compound, space group, system, method, result
potassium metatitanate (K2TiO3), Cmcm, "O 1s core-level photoemission, reference: IrO2, in space group 136", r²SCAN, BE relative to the VBM 527.73 eV; core-level binding energy shift -2.27 eV; initial-state shift -3.86 eV; final-state relaxation component of ΔBE 1.59 eV
orthorhombic lanthanum ferrite, -, O 1s core-level photoemission, HSE, BE relative to the VBM 526.75 eV
CaFeSi2O6, C2/c, "Si 2p core-level photoemission, reference: silicon, in space group 227", r²SCAN, BE relative to the VBM 103.51 eV; core-level binding energy shift 4.72 eV; initial-state shift 2.64 eV; final-state relaxation component of ΔBE 2.07 eV
zinc cyanamide (ZnCN2), I-42d, Zn 2p3/2 core-level photoemission, HSE, BE relative to the VBM 1017.32 eV
magnesium orthovanadate (Mg3V2O8), Cmce, "Mg 2p core-level photoemission, reference: magnesium, in space group 194", r²SCAN, BE relative to the VBM 47.69 eV; core-level binding energy shift -1.81 eV; initial-state shift -3.97 eV; final-state relaxation component of ΔBE 2.16 eV
α-silver antimony sulfide, C2/c, "S 2p core-level photoemission, reference: 2H-TaS2, in space group 194", r²SCAN, BE relative to the VBM 161.07 eV; core-level binding energy shift 0.26 eV; initial-state shift 0.05 eV; final-state relaxation component of ΔBE 0.21 eV
MgZn7Se8, F-43m, Mg 2p3/2 core-level photoemission, HSE, BE relative to the VBM 48.97 eV
Ba4Zr3TiO12, I4mm, "Ba 3d core-level photoemission, reference: barium, in space group 229", r²SCAN, BE relative to the VBM 777.94 eV; core-level binding energy shift -2.56 eV; initial-state shift -4.35 eV; final-state relaxation component of ΔBE 1.79 eV
monoclinic zinc tungstate, -, "O 1s core-level photoemission, reference: IrO2, in space group 136", r²SCAN, BE relative to the VBM 528.26 eV; core-level binding energy shift -1.74 eV; initial-state shift -3.03 eV; final-state relaxation component of ΔBE 1.29 eV
cesium chromium trichloride (CsCrCl3), C2/c, Cl 2p3/2 core-level photoemission, r2SCAN+U, BE relative to the VBM 200.71 eV
zinc-blende ZnO, -, "O 1s core-level photoemission, reference: IrO2, in space group 136", r²SCAN, BE relative to the VBM 529.02 eV; core-level binding energy shift -0.98 eV; initial-state shift -2.42 eV; final-state relaxation component of ΔBE 1.44 eV
Ge(SeO3)2, P2_1/c, Ge 3d5/2 core-level photoemission, HSE, BE relative to the VBM 28.48 eV